## Ba3Pd4Sn2 (C2/m)
r2SCAN meta-GGA results
interband ε2 averaged over 800–2500 nm: 24

## Y2PdSe (Cmcm)
r2SCAN meta-GGA results
interband ε2 averaged over 800–2500 nm: 23

## TbPtSn (P-62m)
r2SCAN meta-GGA results
interband ε2 averaged over 800–2500 nm: 17

## MgV4GaC2 (P-6m2)
r2SCAN meta-GGA results
interband ε2 averaged over 800–2500 nm: 36

## beta-YbAlB4
r2SCAN meta-GGA results
interband ε2 averaged over 800–2500 nm: 31

## LiSmGe2 (Pnma)
r2SCAN meta-GGA results
interband ε2 averaged over 800–2500 nm: 18

## SrAlSi (I41md)
r2SCAN meta-GGA results
interband ε2 averaged over 800–2500 nm: 11

## Ba2RhPtIn6 (Immm)
r2SCAN meta-GGA results
interband ε2 averaged over 800–2500 nm: 30

## Pd6Au5Sn (Immm)
r2SCAN meta-GGA results
interband ε2 averaged over 800–2500 nm: 29

## Zr2TiAgC (P4/mmm)
r2SCAN meta-GGA results
interband ε2 averaged over 800–2500 nm: 20

## Y2CuGe3 (Fmmm)
r2SCAN meta-GGA results
interband ε2 averaged over 800–2500 nm: 20

## Y3RhIr2ZnSn2 (Amm2)
r2SCAN meta-GGA results
interband ε2 averaged over 800–2500 nm: 38

## TiVC (Pnma)
r2SCAN meta-GGA results
interband ε2 averaged over 800–2500 nm: 26

## Hf2RuIn (P4/mmm)
r2SCAN meta-GGA results
interband ε2 averaged over 800–2500 nm: 22

## Zr3Pd2Al4 (C2/m)
r2SCAN meta-GGA results
interband ε2 averaged over 800–2500 nm: 33

## BaCu5Si2 (Immm)
r2SCAN meta-GGA results
interband ε2 averaged over 800–2500 nm: 19

## LaMgGeSi (I41/amd)
r2SCAN meta-GGA results
interband ε2 averaged over 800–2500 nm: 28

## CoNi (P-6m2)
r2SCAN meta-GGA results
interband ε2 averaged over 800–2500 nm: 32

## PdAg5 (Immm)
r2SCAN meta-GGA results
interband ε2 averaged over 800–2500 nm: 11

## LaAu3Al2 (Cmcm)
r2SCAN meta-GGA results
interband ε2 averaged over 800–2500 nm: 34

## Ca2PtAl4Ge2 (I4/mmm)
r2SCAN meta-GGA results
interband ε2 averaged over 800–2500 nm: 12

## Ca5Ag2Sn5 (C2/m)
r2SCAN meta-GGA results
interband ε2 averaged over 800–2500 nm: 20

## TmMo6S8 (R-3)
r2SCAN meta-GGA results
interband ε2 averaged over 800–2500 nm: 2.9

## CoCrS2 (P-4m2)
r2SCAN+rVV10 results
interband ε2 averaged over 800–2500 nm: 7.9

## Y3S2 (R-3m)
r2SCAN meta-GGA results
interband ε2 averaged over 800–2500 nm: 27

## ZrRhGe (P-62m)
r2SCAN meta-GGA results
interband ε2 averaged over 800–2500 nm: 27

## Y3RhAl3Sn2 (P-62m)
r2SCAN meta-GGA results
interband ε2 averaged over 800–2500 nm: 16

## Au5Sb (C2/m)
r2SCAN meta-GGA results
interband ε2 averaged over 800–2500 nm: 41

## Ta3VCr8 (P3m1)
r2SCAN meta-GGA results
interband ε2 averaged over 800–2500 nm: 49

## ScHf2Zn (I4/mmm)
r2SCAN meta-GGA results
interband ε2 averaged over 800–2500 nm: 42

## BaAg3Sb2 (C2/m)
r2SCAN+rVV10 results
interband ε2 averaged over 800–2500 nm: 12

## Mo12NiSi3 (Pmmm)
r2SCAN meta-GGA results
interband ε2 averaged over 800–2500 nm: 61